Computed values

Calculations on Cl7RbSn3 (C2/m) with r2SCAN+rVV10 yield a distance to the next valence band of 0.04 eV.
With r2SCAN meta-GGA, we obtain for CuMg3Pt4 (P4/mmm) a mean Bader charge (Mg) of 1.62 e, a mean Bader charge (Pt) of -1.28 e and a mean Bader charge (Cu) of 0.24 e.
With r2SCAN meta-GGA, we obtain for InN2SnTi4 (P-6m2) a nearest neighbours (Ti–N) of 2.09 Å, a nearest neighbours (Ti–Sn) of 2.92 Å and a nearest neighbours (Ti–In) of 2.98 Å.
With HSE06 hybrid DFT, we obtain for FeMn5Pt6 (C2/m) a net moment of 2.25 μB per atom.